| Compound | Symmetry | Method | Reflectance (450 nm) [%] | Reflectance (550 nm) [%] | Reflectance (633 nm) [%] | Reflectance (650 nm) [%] |
|---|---|---|---|---|---|---|
| hexagonal Ba4SrGa5Sn | P-6m2, no. 187 | r²SCAN | 49 | 51 | 52 | 51 |
| tetragonal ordered ZrCuGe0.5Si0.5As | P-4m2, no. 115 | r²SCAN | 46 | 49 | 48 | 49 |
| Ag2AuGeTe4 | I-42m | r2SCAN+rVV10 | 29 | 22 | 26 | 28 |
| orthorhombic AuSnIrSe3 | Cmcm, no. 63 | r²SCAN | 41 | 44 | 46 | 46 |
| monoclinic Zr6Rh2N | C2/m, no. 12 | r²SCAN | 51 | 56 | 58 | 58 |
| orthorhombic SrMgSn6 | Amm2, no. 38 | r²SCAN | 70 | 66 | 66 | 67 |
| La3Ni4Al7 | C2/m | r²SCAN | 52 | 55 | 60 | 60 |
| orthorhombic W2Ru5Ir | Amm2, no. 38 | r²SCAN | 62 | 62 | 60 | 59 |